Calculated properties

With WC, we obtain for NaH2N in C2 a unit cell volume (Z = 2) of 78.66 Å³.
Calculations on MgPb4Se3S2 in Immm with PET-MAD-S 1.6 (machine-learned potential) yield a cell volume (Z = 2) of 531.8 Å³ and a volume per atom of 26.59 Å³.
Calculations on WO₂ in No. 63 with MACE-MPA-0 (machine-learned potential) (remark: doubtful) yield a cell volume V (12 atoms) of 126.8 Å³.
Calculations on Pb₃SnTe₄ in No. 123 with GGA-PBE yield a unit cell volume of 278.7 Å³ and a number of atoms in the cell of 8.
With BLYP, we obtain for TaSiAs in No. 129 a unit cell volume (Z = 2) of 103.6 Å³.
With r²SCAN+rVV10, we obtain for ZnVF₆ in No. 149 a volume of the unit cell (Z = 1) of 90.58 Å³.
Calculations on RhCo₃ in No. 166 with PET-OMat-S (machine-learned potential) yield a unit cell volume (hexagonal axes) of 142.9 Å³ and a number of formula units Z of 3.
Calculations on CsAg₃Te₂ in No. 12 with r2SCAN meta-GGA yield a cell volume of 731.3 Å³, a number of atoms in the cell of 24 and a volume per atom of 30.47 Å³.
Calculations on W2MoSi6 in C222 with GGA-PBE yield a volume of the unit cell of 245.2 Å³ and a number of formula units Z of 2.
Calculations on Co₅Pb in No. 65 with GGA-PBEsol yield a volume of the conventional unit cell (12 atoms) of 146.8 Å³.
With GGA-PBEsol, we obtain for Sc6CoTe2 in P-62m a cell volume V of 187.5 Å³ and a number of atoms in the cell of 9.
Calculations on Hf₆FeNi in No. 69 with PET-OMat-S (machine-learned potential) yield a cell volume (Z = 4) of 604.3 Å³.
With HSE06 hybrid DFT, we obtain for Sr₂PtAuGa₁₂ in No. 139 a unit cell volume of 639.5 Å³ and a number of atoms in the cell of 32.
Calculations on Sc₂InGa₃N₆ in No. 6 with GGA-PBEsol yield a unit-cell volume (Z = 1) of 126.4 Å³ and a volume per atom of 10.53 Å³.
With r²SCAN+rVV10, we obtain for BeAl₂SnN₄ in No. 31 a unit cell volume (16 atoms) of 170.2 Å³.
Calculations on fluorite-type TiH₂ with GGA-PBEsol yield a conventional cell volume of 83.78 Å³ and a number of atoms in the cell of 12.
With r2SCAN meta-GGA, we obtain for BaAg(SeO₃)₂ in No. 15 a cell volume of 708.4 Å³, a number of formula units Z of 4 and a volume per atom of 17.71 Å³.
With HSE06 hybrid DFT, we obtain for InTe in No. 194 a volume of the conventional unit cell of 308.8 Å³ and a number of atoms in the cell of 8.
Calculations on Mg6S2SeTe3 in P3m1 with PET-OMat-S (machine-learned potential) yield a cell volume V (Z = 1) of 349.5 Å³ and a volume per atom of 29.13 Å³.
Calculations on thorium brannerite (ThTi₂O₆) with r2SCAN meta-GGA yield a unit cell volume of 232.0 Å³ and a number of atoms in the cell of 18.
With GGA-PBEsol, we obtain for CaWSe₄ in No. 88 a volume of the conventional unit cell (24 atoms) of 644.8 Å³.
With r2SCAN meta-GGA, we obtain for Li₂Ta₃N₅ in No. 12 a unit cell volume of 396.8 Å³ and a number of formula units Z of 4.
Calculations on LaPt₂Zn₄ in No. 136 with GGA-PBEsol yield a cell volume (Z = 2) of 240.5 Å³ and a volume per atom of 17.18 Å³.
With r2SCAN meta-GGA, we obtain for RuRh₃Be₁₆Al₄ in No. 6 a conventional cell volume (24 atoms) of 226.8 Å³ and a volume per atom of 9.450 Å³.
Calculations on CsRbLa2O4 in P-6m2 with GGA-PBEsol yield a volume of the unit cell (8 atoms) of 159.1 Å³.
With PET-OMat-S (machine-learned potential), we obtain for YAlB₂N₄ in No. 156 a unit cell volume (Z = 2) of 156.2 Å³ and a volume per atom of 9.761 Å³.
Calculations on Sr₂BiTaO₆ in No. 123 with GGA-PBE yield a unit cell volume of 157.5 Å³ and a number of atoms in the cell of 10.
Calculations on LuNi in Pnma with RPBE yield a volume of the conventional unit cell of 156.6 Å³ and a number of formula units Z of 4.
Calculations on Mo3N2 in R3m with GGA-PBE yield a volume of the unit cell (hexagonal axes, Z = 3) of 169.8 Å³.
Calculations on PbZnF₆ in No. 148 with optB86b-vdW yield a volume of the conventional unit cell (hexagonal axes, 24 atoms) of 331.2 Å³.
With GGA-PBEsol, we obtain for ordered K₀.₈Li₀.₂F in No. 166 a cell volume V (hexagonal axes, 30 atoms) of 493.1 Å³ and a volume per atom of 16.44 Å³.
Calculations on Pb₄MnAs₃O₁₃ in No. 160 with PBE+U yield a conventional cell volume (hexagonal axes) of 812.7 Å³ and a number of formula units Z of 3.